Computed values

rev-vdW-DF2 run on orthorhombic ScSCl [No. 59] finished: volume of the unit cell (Z = 2) = 137.1 Å³
PBE0 run on BaSrSiO3(CN2) [R3c] finished: volume of the unit cell (hexagonal axes, Z = 18) = 2803 Å³